Calculated properties

Measurements on U3O8 (phase not stated) find a density of 8.38 g/cm³ (298 K, orthorhombic). Calculations on hexagonal U3O8 (no spin) with r²SCAN+U yield a density of 8.45 g/cc and a D(E_F) of 1.55 per eV per atom. With r2SCAN, we obtain for MnPd4Au3 [I4/mmm] a density of 13.99 g/cc, a ΔE vs. competing phases of 16 meV atom⁻¹, an E_coh of 3.98 eV atom⁻¹ and a D(E_F) of 0.38 per eV per atom.